DFT results

TiSiO4 [I-4m2] was studied in MACE-MPA-0 (machine-learned potential), where its lowest zone-centre optic mode frequency (negative when imaginary) equals 231.2 cm-1.
Within HSE06, the cadmium–vacancy complex (Cd_Ga–V_Ga) in gallium phosphide (remark: Cd_Ga–v_Ga can rearrange into a lower defect; v_Ga can rearrange into a lower defect) is found to have a pair binding energy for Cd_Ga (q = -1) + V_Ga (q = -1) -> (Cd_Ga–V_Ga) (q = -2) (energy cost of separating the pair) of 0.26 eV, a pair binding energy for Cd_Ga (q = -1) + V_Ga (q = -2) -> (Cd_Ga–V_Ga) (q = -3) (energy cost of separating the pair) of -0.33 eV and a pair binding energy for Cd_Ga (q = -1) + V_Ga (q = -3) -> (Cd_Ga–V_Ga) (q = -4) (energy cost of separating the pair) of -0.91 eV.
Within r²SCAN, Zr₂PtP [P2₁/m] is found to have a volume of 18.3 Å³/atom.
Within r²SCAN, the ZnGaGeN₃(102) surface [P2₁] (remark: may be polar) is found to have a surface energy of 1.91 J/m^2.